Simulation summary

r2SCAN run on AlIn2Pt2RhZr3 [Amm2, no. 38] finished: energy above hull = 2 meV/atom, cohesive energy = 5.64 eV/atom, states at Fermi level = 0.38 per eV per atom, unenhanced Sommerfeld coefficient = 8.10 mJ/(mol K²), density = 10.06 g/cm³, formation energy with spin-orbit coupling = -0.950 eV/atom